Calculated properties

amorphous Al2SiO5, In on Al's site, mean over sites by DFT-HSE06 (remark: this method missed its lab check; a learned potential made the glass; HSE06 spreads holes too much in silica) → vertical charge transition level above the VBM, charge -1 to 0 2.47 eV, vertical trap depth below the conduction band edge for q = -1 → 0 3.27 eV, vertical charge transition level above the VBM, charge -2 to -1 2.36 eV, vertical trap depth below the conduction band edge for q = -2 → -1 3.38 eV
amorphous SnO2, Mo on Sn's site, mean over sites by DFT-HSE06 (remark: this method missed its lab check; a learned potential made the glass; only 1 of 6 sites gave a value) → vertical charge transition level above the VBM, charge +2 to +1 2.64 eV, vertical trap depth below the conduction band edge for q = +2 → +1 -0.46 eV
amorphous HfO2, Mg at the Hf position, site average by DFT-HSE06 (remark: this method missed its lab check; a learned potential made the glass) → vertical charge transition level above the VBM, charge -1 to -2 2.90 eV, vertical trap depth below the conduction band edge for q = -1 → -2 2.72 eV
amorphous HfSiO4, O vacancy, mean over sites by DFT-HSE06 (remark: this method missed its lab check; a learned potential made the glass; only 1 of 12 sites gave a value) → vertical charge transition level above the VBM, charge 0 to -1 6.27 eV, vertical trap depth below the conduction band edge for q = 0 → -1 -0.23 eV
amorphous TiO2, Co at the Ti position, site average by DFT-HSE06 (remark: this method missed its lab check; a learned potential made the glass) → vertical charge transition level above the VBM, charge -1 to -2 3.31 eV, vertical trap depth below the conduction band edge for q = -1 → -2 0.92 eV, vertical charge transition level above the VBM, charge -2 to -1 1.27 eV, vertical trap depth below the conduction band edge for q = -2 → -1 2.97 eV
amorphous Al2O3, interstitial C, mean over sites by DFT-HSE06 (remark: this method missed its lab check; a learned potential made the glass; only 1 of 6 sites gave a value) → vertical charge transition level above the VBM, charge +2 to +3 -1.38 eV, vertical trap depth below the conduction band edge for q = +2 → +3 6.81 eV
amorphous InGaZnO4, Pt in an interstitial position, site average by DFT-HSE06 (remark: this method missed its lab check; a learned potential made the glass; often inside a band) → vertical charge transition level above the VBM, charge +2 to +3 -0.33 eV, vertical trap depth below the conduction band edge for q = +2 → +3 3.02 eV
amorphous Y2O3, W on Y's site, mean over sites by DFT-HSE06 (remark: this method missed its lab check; a learned potential made the glass; only 2 of 5 sites gave a value) → vertical charge transition level above the VBM, charge +1 to 0 4.96 eV, vertical trap depth below the conduction band edge for q = +1 → 0 0.16 eV
amorphous SiN1.333, F at the N position, site average by DFT-HSE06 (remark: this method missed its lab check in oxides; a learned potential made the glass; only 1 of 6 sites gave a value) → vertical charge transition level above the VBM, charge +1 to +2 0.08 eV, vertical trap depth below the conduction band edge for q = +1 → +2 4.36 eV, vertical charge transition level above the VBM, charge 0 to +1 -0.42 eV, vertical trap depth below the conduction band edge for q = 0 → +1 4.33 eV
amorphous AlN, vanadium at the Al position, site average by DFT-HSE06 (remark: this method missed its lab check in oxides; a learned potential made the glass) → vertical charge transition level above the VBM, charge -1 to 0 2.37 eV, vertical trap depth below the conduction band edge for q = -1 → 0 1.14 eV
amorphous ZnSnO3, N at the O position, site average by DFT-HSE06 (remark: this method missed its lab check; a learned potential made the glass) → vertical charge transition level above the VBM, charge -1 to 0 0.55 eV, vertical trap depth below the conduction band edge for q = -1 → 0 1.92 eV
amorphous Si4N2O5, Y at the Si position, site average by DFT-HSE06 (remark: this method missed its lab check in oxides; a learned potential made the glass; HSE06 spreads holes too much in silica) → vertical charge transition level above the VBM, charge 0 to -1 2.96 eV, vertical trap depth below the conduction band edge for q = 0 → -1 2.61 eV
amorphous Al2HfO5, Sb at the Hf position, site average by DFT-HSE06 (remark: this method missed its lab check; a learned potential made the glass) → vertical charge transition level above the VBM, charge +1 to 0 4.98 eV, vertical trap depth below the conduction band edge for q = +1 → 0 0.75 eV, vertical charge transition level above the VBM, charge 0 to +1 1.44 eV, vertical trap depth below the conduction band edge for q = 0 → +1 4.30 eV, vertical charge transition level above the VBM, charge 0 to -1 4.11 eV, vertical trap depth below the conduction band edge for q = 0 → -1 1.62 eV
amorphous SiO2, Be on Si's site, mean over sites by DFT-HSE06 (remark: this method missed its lab check; a learned potential made the glass; HSE06 spreads holes too much in silica) → vertical charge transition level above the VBM, charge -1 to 0 1.09 eV, vertical trap depth below the conduction band edge for q = -1 → 0 6.40 eV, vertical charge transition level above the VBM, charge -1 to -2 5.81 eV, vertical trap depth below the conduction band edge for q = -1 → -2 1.68 eV, vertical charge transition level above the VBM, charge -2 to -1 2.71 eV, vertical trap depth below the conduction band edge for q = -2 → -1 4.78 eV
amorphous ZrSiO4, C at the O position, site average by DFT-HSE06 (remark: this method missed its lab check; a learned potential made the glass) → vertical charge transition level above the VBM, charge 0 to +1 1.58 eV, vertical trap depth below the conduction band edge for q = 0 → +1 3.99 eV, vertical charge transition level above the VBM, charge -1 to 0 1.78 eV, vertical trap depth below the conduction band edge for q = -1 → 0 3.78 eV, vertical charge transition level above the VBM, charge -1 to -2 5.09 eV, vertical trap depth below the conduction band edge for q = -1 → -2 0.48 eV
amorphous Si2N2O, Sb at the Si position, site average by DFT-HSE06 (remark: this method missed its lab check in oxides; a learned potential made the glass) → vertical charge transition level above the VBM, charge +1 to 0 3.33 eV, vertical trap depth below the conduction band edge for q = +1 → 0 1.37 eV, vertical charge transition level above the VBM, charge 0 to +1 0.17 eV, vertical trap depth below the conduction band edge for q = 0 → +1 4.52 eV, vertical charge transition level above the VBM, charge 0 to -1 2.86 eV, vertical trap depth below the conduction band edge for q = 0 → -1 1.82 eV